{"formula": "Pb3SSe3Zn", "sg": "Cm", "xc": "HSE06 hybrid DFT", "volume of the unit cell (16 atoms) [Å³]": 459.8, "volume per atom [Å³]": 28.74}
{"formula": "KNa3Se2", "sg": "P-4m2", "xc": "r2SCAN meta-GGA", "volume of the unit cell [Å³]": 174.0, "number of formula units Z": 1, "volume per atom [Å³]": 29.01}
{"formula": "MgPbSe2", "sg": "P-3m1", "xc": "GGA-PBEsol", "volume of the unit cell (4 atoms) [Å³]": 98.11, "volume per atom [Å³]": 24.53}
{"formula": "CsNbO3 (caesium niobate)", "sg": "Amm2", "xc": "GGA-PBEsol", "remark": "doubtful: it relaxed to a cell whose proportions differ from the given one's by over 8%", "volume of the unit cell [Å³]": 170.8, "number of atoms in the cell": 10}
{"formula": "alpha-PbO", "sg": "P4/nmm", "xc": "optB88-vdW", "volume of the unit cell [Å³]": 85.87, "number of formula units Z": 2}
{"formula": "F6HfLiRb", "sg": "P312", "xc": "PET-MAD-S 1.6 (machine-learned potential)", "volume of the unit cell (9 atoms) [Å³]": 152.8}
{"formula": "Ge2O7PbTi", "sg": "C2", "xc": "SevenNet-0 (machine-learned potential)", "volume of the unit cell [Å³]": 294.4, "number of formula units Z": 2}
{"formula": "NaBe2F5", "sg": "C2", "xc": "r2SCAN meta-GGA", "volume of the unit cell [Å³]": 195.5, "number of atoms in the cell": 16}
{"formula": "chalcopyrite lithium indium sulfide", "xc": "PET-OMat-S+D3(BJ) (machine-learned potential)", "volume of the unit cell (Z = 4) [Å³]": 354.2}
{"formula": "Mg3O4Zn", "sg": "Cmmm", "xc": "SevenNet-l3i5 (machine-learned potential)", "volume of the unit cell [Å³]": 156.7, "number of formula units Z": 2, "volume per atom [Å³]": 9.793}
{"formula": "NiO6Sr2Ta", "sg": "Fm-3m", "xc": "r2SCAN+U", "volume of the unit cell [Å³]": 484.8, "number of atoms in the cell": 40}
{"formula": "HfIn4Rh6Ti", "sg": "Amm2", "xc": "GGA-PBEsol", "volume of the unit cell [Å³]": 385.0, "number of formula units Z": 2, "volume per atom [Å³]": 16.04}
{"formula": "AlGe2Sb", "sg": "I-42d", "xc": "HSE06 hybrid DFT", "volume of the unit cell (Z = 4) [Å³]": 423.4}
{"formula": "BeMnNb", "sg": "P-62m", "xc": "r2SCAN meta-GGA", "volume of the unit cell (9 atoms) [Å³]": 116.5, "volume per atom [Å³]": 12.94}
{"formula": "SiO2 (silicon dioxide)", "sg": "Fd-3m", "xc": "PET-OMat-S (machine-learned potential)", "volume of the unit cell (Z = 8) [Å³]": 414.9}
{"formula": "Sr2Zn2BiAsF2", "sg": "Imma", "xc": "HSE06 hybrid DFT", "volume of the unit cell [Å³]": 683.3, "number of formula units Z": 4}
{"formula": "ordered HgS0.75Se0.25", "sg": "I4/mmm", "xc": "HSE06 hybrid DFT", "volume of the unit cell (16 atoms) [Å³]": 345.1}
{"formula": "SrMgSi", "sg": "Pnma", "xc": "HSE06 hybrid DFT", "volume of the unit cell [Å³]": 303.6, "number of formula units Z": 4}
{"formula": "Br2Cl4Cs2Hf", "sg": "I4/mmm", "xc": "optB88-vdW", "volume of the unit cell (Z = 2) [Å³]": 583.5}
{"formula": "Ca2O4Rh", "sg": "I4/mmm", "xc": "DFT-LDA", "remark": "doubtful", "volume of the unit cell [Å³]": 167.3, "number of formula units Z": 2}
{"formula": "2H-copper indium oxide", "sg": "P63/mmc", "xc": "GGA-PBEsol", "volume of the unit cell (Z = 2) [Å³]": 109.5}
{"formula": "CGaHf2", "sg": "R3m", "xc": "PET-OMAD-S (machine-learned potential)", "volume of the unit cell (hexagonal axes) [Å³]": 191.7, "number of formula units Z": 3}
{"formula": "Gd2Ni8SiGe", "sg": "Immm", "xc": "r2SCAN meta-GGA", "volume of the unit cell [Å³]": 327.3, "number of formula units Z": 2, "volume per atom [Å³]": 13.64}
{"formula": "NaCl-type barium monoselenide", "xc": "DFT-LDA", "volume of the unit cell (8 atoms) [Å³]": 274.6}